Task: estimate the PBEsol+DMFT result for TbNi4Au (space group F-43m).
Answer: largest lasting moment of a d shell in the paramagnet 0.193 μB, largest instantaneous moment of a d shell 1.015 μB and mass enhancement of the quasiparticles 1.791

Q: What does PBEsol+DMFT give for Ni3Ga (space group I4/mmm)?
A: The largest lasting moment of a d shell in the paramagnet is 0.214 μB, the largest instantaneous moment of a d shell is 1.020 μB and the mass enhancement of the quasiparticles is 1.690.